the lithium copper zinc phosphide Li24CuZn7P4 [P3m1] was studied in DFT (r2SCAN), where its conventional cell volume (36 atoms) equals 501.5 Å³ and its volume per atom equals 13.93 Å³. Within hybrid DFT (HSE06), the lithium cadmium fluoride Li2CdF6 [Fm-3m] is found to have a cell volume V of 483.6 Å³ and a number of atoms in the cell of 36. Within DFT (r2SCAN), Nb2NO6F [Cm] is found to have a unit-cell volume of 255.6 Å³ and a number of atoms in the cell of 20. Within MACE-MPA-0 (machine-learned potential), Cd2Zn2SeTe3 [P-4m2] is found to have a volume of the unit cell of 251.5 Å³ and a number of formula units Z of 1. Within DFT (LDA), zinc-blende GaAs [F-43m] is found to have a cell volume V of 178.6 Å³, a number of atoms in the cell of 8 and a volume per atom of 22.33 Å³. Within WC, Cu6Ge2S [P-62m] (remark: doubtful: it relaxed to a cell whose proportions differ from the given one's by over 8%) is found to have a unit cell volume of 117.7 Å³ and a number of formula units Z of 1. the aluminum carbide Al7C [R-3m] was studied in DFT (r2SCAN), where its unit cell volume (hexagonal axes) equals 358.6 Å³ and its number of formula units Z equals 3. HfSe2 [Pnma] was studied in SevenNet-l3i5 (machine-learned potential), where its unit cell volume equals 249.7 Å³, its number of formula units Z equals 4 and its volume per atom equals 20.81 Å³. the cerium chromium osmium oxide CeCrOsO6 [P-31c] was studied in r²SCAN+U, where its unit-cell volume equals 221.6 Å³ and its number of formula units Z equals 2. TiTa2W3 intermetallic [P2/m] was studied in DFT (r2SCAN), where its volume of the conventional unit cell equals 99.30 Å³, its number of atoms in the cell equals 6 and its volume per atom equals 16.55 Å³. Within DFT (PBEsol), KIrS2 [P63/mmc] is found to have a volume of the unit cell (Z = 2) of 155.7 Å³ and a volume per atom of 19.47 Å³. Within N12, Ti2TaMo5 intermetallic [P42/mmc] is found to have a cell volume of 250.1 Å³, a number of formula units Z of 2 and a volume per atom of 15.63 Å³.